DFT results

PBEsol gives SrPb3O4 in I4mm (remark: doubtful: it relaxed to a cell whose proportions differ from the given one's by over 8%) a lowest optical phonon at the zone centre (negative if imaginary) of 54.39 cm⁻¹.
r2SCAN + SOC gives holes in Zn4TeSe3 in R3m (remark: The undoped crystal's own electrons and holes change the coefficient by 10 μV/K or more up to 10¹⁸ per cm³ at 900 K, and the second set's often at heavier doping and lower temperature too. Those values hang on the gap, and on giving electrons and holes the same relaxation time. r2SCAN usually makes a gap too narrow. HSE06 gives these bands a gap of 1.24 eV) a Seebeck coefficient at 300 K (doping 1e+18 per cm³) of 414 μV/K, a Seebeck coefficient at 300 K (doping 1e+19 per cm³) of 217 μV/K and a Seebeck coefficient at 300 K (doping 1e+20 per cm³) of 49 μV/K.
PET-OMat-S (machine-learned potential) predicts that Sc2TiTe4 in Cmmm has a bulk modulus of 45 GPa.
LDA gives Cu3AsSe4 in P-43m a lowest optical phonon at the zone centre (negative if imaginary) of 59.26 cm⁻¹.